First-principles data

- Ti7CN6 (R-3m): DFT (r2SCAN) cell volume (hexagonal axes) 404.0 Å³, number of atoms in the cell 42
- tetragonal Ti<sub>5</sub>Ru<sub>4</sub>Cu (P4/mmm): DFT (r2SCAN) cell volume (Z = 1) 143.9 Å³
- MoCrC2 (Pmm2): DFT (PBEsol) cell volume (Z = 1) 36.64 Å³
- beta-quartz GeO<sub>2</sub> (P6<sub>2</sub>22): DFT (PBE) cell volume (Z = 3) 151.7 Å³